Simulation summary

Compound & Space group & Method & Result \\
\hline
FeCo$_{3}$Si$_{4}$ (iron cobalt silicide) & R3 & PET-OMat-S (machine-learned potential) & cell volume (hexagonal axes) 261.3 Å³; number of atoms in the cell 24; volume per atom 10.89 Å³ \\
Li$_{5}$InO$_{4}$ (lithium indium oxide) & Pmmn & r²SCAN & cell volume (Z = 2) 212.0 Å³ \\
MoCo$_{3}$Si$_{5}$ (molybdenum cobalt silicide) & P3m1 & PET-OMat-S (machine-learned potential) & cell volume (9 atoms) 120.1 Å³ \\
Al1 F4 Ga3 S4 & P3m1 & vdW-DF3-opt2 & cell volume 230.5 Å³; number of atoms in the cell 12 \\